We ran r2SCAN on Ag3Au6Zn (P21/m) and found that its occupation n_4d per Ag atom is 9.9, its E_F-referenced center of mass of the occupied Ag 4d partial DOS is -4.63 eV, its occupation n_5d per Au atom is 9.8, its E_F-referenced center of mass of the occupied Au 5d partial DOS is -4.52 eV, its occupation n_3d per Zn atom is 10 and its E_F-referenced center of mass of the occupied Zn 3d partial DOS is -7.81 eV. We ran r2SCAN+rVV10 on As2 Au2 Ba1 Sr1 (P3̄m1) and found that its occupation n_5p per Ba atom is 6.0, its E_F-referenced center of mass of the occupied Ba 5p partial DOS is -14.10 eV, its occupation n_5d per Au atom is 9.7, its E_F-referenced center of mass of the occupied Au 5d partial DOS is -5.23 eV, its occupation n_4s per As atom is 1.8 and its E_F-referenced center of mass of the occupied As 4s partial DOS is -11.35 eV. When Am1 Eu1 O6 Ti1 Zr1 (F4̄3m) is calculated with r2SCAN+U, the occupation n_2p per O atom is 4.9 and the E_F-referenced center of mass of the occupied O 2p partial DOS is -5.26 eV. When C₁₂H₁₄MoO₃Si (P1̄) is calculated with r2SCAN+rVV10, the occupation n_4d per Mo atom is 5.2, the normalized first moment of the occupied Mo 4d projected density of states about the VBM is -1.66 eV, the occupation n_1s per H atom is 0.6, the normalized first moment of the occupied H 1s projected density of states about the VBM is -5.17 eV, the occupation n_3p per Si atom is 1.5 and the normalized first moment of the occupied Si 3p projected density of states about the VBM is -3.08 eV. We ran r2SCAN on Cu2 Ge2 U1 (I4/mmm) and found that its occupation n_4s per Ge atom is 1.3, its E_F-referenced center of mass of the occupied Ge 4s partial DOS is -9.33 eV, its occupation n_4p per Ge atom is 3.1 and its E_F-referenced center of mass of the occupied Ge 4p partial DOS is -3.51 eV. We ran r2SCAN on LaAuGa (Imm2) and found that its occupation n_5d per La atom is 2.1, its E_F-referenced center of mass of the occupied La 5d partial DOS is -2.67 eV, its occupation n_4f per La atom is 0.2, its E_F-referenced center of mass of the occupied La 4f partial DOS is -1.88 eV, its occupation n_5d per Au atom is 9.5 and its E_F-referenced center of mass of the occupied Au 5d partial DOS is -5.01 eV. When Sc4ZrPt5 (P4/mmm) is calculated with r2SCAN, the occupation n_3d per Sc atom is 1.8, the E_F-referenced center of mass of the occupied Sc 3d partial DOS is -3.09 eV, the occupation n_4d per Zr atom is 3.0, the E_F-referenced center of mass of the occupied Zr 4d partial DOS is -3.08 eV, the occupation n_5d per Pt atom is 9.0 and the E_F-referenced center of mass of the occupied Pt 5d partial DOS is -3.89 eV. We ran r2SCAN+U on Cr1 In2 O8 W1 (Cmmm) and found that its occupation n_5s per In atom is 0.5, its normalized first moment of the occupied In 5s projected density of states about the VBM is -5.55 eV, its occupation n_5p per In atom is 0.6, its normalized first moment of the occupied In 5p projected density of states about the VBM is -4.06 eV, its occupation n_3d per Cr atom is 3.9 and its normalized first moment of the occupied Cr 3d projected density of states about the VBM is -3.06 eV.